Formula & Method & Remark & Result \\
\hline
R3m MoS2(0001) on Pm-3m PbTiO3(100) & r2SCAN+rVV10 & - & work of separation 0.50 J/m²; shortest distance across 2.85 Å; interface dipole -0.17 eV \\
Fm-3m NdSb(100) on Fd-3m Lu2Ti2O7(100) & r2SCAN+rVV10 & this method failed a lab check: work of separation & work of separation 0.81 J/m² \\
cubic RbAu(110) deposited on cubic Mg2Sn(110) & r2SCAN+rVV10 & - & work of separation 0.793 J/m²; shortest distance across 2.67 Å; interface dipole -1.61 eV \\
tetragonal WB(112) deposited on cubic YMg(100) & r2SCAN+rVV10 & - & work of separation 3.16 J/m²; shortest distance across 2.44 Å; contact potential 1.83 eV \\
cubic GaAs(110) deposited on orthorhombic ScAlO3(100) & r2SCAN+rVV10 & - & work of separation 0.585 J/m²; shortest distance across 1.96 Å; interface dipole 0.750 eV \\
tetragonal PdS(110) deposited on orthorhombic YF3(010) & r2SCAN+rVV10 & - & work of separation 0.32 J/m²; shortest distance across 2.61 Å; interface dipole -0.29 eV \\
rhombohedral MoS2(0001) deposited on rhombohedral CaPtF6(01-12) & r2SCAN+rVV10 & - & work of separation 0.23 J/m²; shortest distance across 2.82 Å; interface dipole -0.13 eV \\
P63mc CdS(10-10) on R-3m RbLaSe2(10-11) & r2SCAN+rVV10 & - & work of separation 0.45 J/m²; shortest distance across 2.66 Å; interface dipole 1.60 eV \\